Calculated properties

Rh5Zn6 (space group Immm); r2SCAN meta-GGA; unscreened plasma energy of free electrons: 5.03 eV; least unscreened plasma energy over polarisations: 4.39 eV; lowest plasmon: 12.92 eV; plasmonic quality −ε1/ε2 at 633 nm: 0.35; sunlight absorbed by an opaque piece: 36 %; daylight through a 10 nm film: 29 %
Bi$_{2}$CSc$_{6}$ (space group #225); r2SCAN meta-GGA; unscreened plasma energy of free electrons: 2.54 eV; lowest plasmon: 14.53 eV; sunlight absorbed by an opaque piece: 54 %; daylight through a 10 nm film: 41 %; mean interband ε2 from 800 to 2500 nm: 28